| crystal | space group | system | functional | remark | result |
|---|---|---|---|---|---|
| GaNbO4 | C2/m | Fe on Nb's site | r2SCAN with HSE06 band edges | - | no. of unpaired electrons for defect charge +3 0.00; no. of unpaired electrons for defect charge +1 4; no. of unpaired electrons for defect charge 0 3; no. of unpaired electrons for defect charge -1 4; no. of unpaired electrons for defect charge -2 5 |
| K3Zn2F7 | I4/mmm | Zn vacancy | r2SCAN with HSE06 band edges | further charges may be stable | no. of unpaired electrons for defect charge -1 1; no. of unpaired electrons for defect charge -2 0.00 |
| ordered Mg$_{0.5}$Zn$_{0.5}$Se | Pna2$_{1}$ | Ni$_{\mathrm{Mg}}$ defect | r2SCAN+rVV10 with HSE06 band edges | further charges may be stable | no. of unpaired electrons for defect charge +1 3; no. of unpaired electrons for defect charge 0 2; no. of unpaired electrons for defect charge -1 1 |
| yttrium cobalt oxide YCo$_{3}$O$_{6}$ | C2/m | F$_{\mathrm{O}}$ defect, Wyckoff 8j, x = 0.23, y = 0.33, z = 0.69 | r2SCAN with HSE06 band edges | further charges may be stable | no. of unpaired electrons for defect charge +1 0.00; no. of unpaired electrons for defect charge 0 1; no. of unpaired electrons for defect charge -1 0.00 |
| ordered W$_{0.5}$Mo$_{0.5}$Se$_{2}$ | P$\bar{6}$m2 | Se$_{\mathrm{Mo}}$ defect | r2SCAN+rVV10 with HSE06 band edges | further charges may be stable | no. of unpaired electrons for defect charge 0 0.00; no. of unpaired electrons for defect charge -1 1; no. of unpaired electrons for defect charge -2 0.00 |
| Ba$_{2}$SiSe$_{4}$ | P2$_{1}$/m | Br$_{\mathrm{Se}}$ defect, reduced coordinates (0.64, 0.25, 0.95), position 2e | r2SCAN+rVV10 with HSE06 band edges | - | no. of unpaired electrons for defect charge +1 0.00; no. of unpaired electrons for defect charge 0 1; no. of unpaired electrons for defect charge -1 0.00 |
| Zr$_{3}$SiO$_{8}$ | I$\bar{4}$2m | Zr$_{\mathrm{i}}$ defect | r2SCAN with HSE06 band edges | further charges may be stable | no. of unpaired electrons for defect charge +5 1; no. of unpaired electrons for defect charge +4 0.00; no. of unpaired electrons for defect charge +2 0.00; no. of unpaired electrons for defect charge +1 1; no. of unpaired electrons for defect charge 0 0.00 |
| rhodium fluoride RhF$_{3}$ | R$\bar{3}$c | Li$_{\mathrm{i}}$ defect | r2SCAN with HSE06 band edges | further charges may be stable | no. of unpaired electrons for defect charge +1 0.00; no. of unpaired electrons for defect charge 0 1 |
| bixbyite Dy$_{2}$O$_{3}$ | - | N$_{\mathrm{O}}$ defect | r2SCAN with HSE06 band edges | - | no. of unpaired electrons for defect charge +3 2; no. of unpaired electrons for defect charge +2 1; no. of unpaired electrons for defect charge +1 0.00; no. of unpaired electrons for defect charge 0 1; no. of unpaired electrons for defect charge -1 0.00 |
| CaLi$_{2}$GeO$_{4}$ | I$\bar{4}$2m | Ge$_{\mathrm{Li}}$ defect | r2SCAN with HSE06 band edges | - | no. of unpaired electrons for defect charge +3 0.00; no. of unpaired electrons for defect charge +2 1; no. of unpaired electrons for defect charge +1 0.00; no. of unpaired electrons for defect charge 0 1; no. of unpaired electrons for defect charge -1 0.00; no. of unpaired electrons for defect charge -2 1 |
| MgGeO$_{3}$ ilmenite | - | V$_{\mathrm{Ge}}$ defect | r2SCAN with HSE06 band edges | - | no. of unpaired electrons for defect charge -3 1; no. of unpaired electrons for defect charge -4 0.00 |
| Cd$_{2}$B$_{2}$O$_{5}$ | P$\bar{1}$ | O$_{\mathrm{i}}$ defect | r2SCAN with HSE06 band edges | - | no. of unpaired electrons for defect charge +1 1; no. of unpaired electrons for defect charge 0 0.00; no. of unpaired electrons for defect charge -1 1; no. of unpaired electrons for defect charge -2 0.00 |